Calculated properties

With r²SCAN+rVV10 shifted to the HSE06 gap, we obtain for LiHCl$_2$ (Cm) an onset of direct absorption at 1 per μm of 7.23 eV, a computed onset above band gap of 0.03 eV, an onset of direct absorption at 10 per μm of 7.63 eV, a direct absorption at 589 nm of 0.00 per μm and an efficiency of an ideal solar cell 0.5 μm thick by direct absorption of 0.0 %.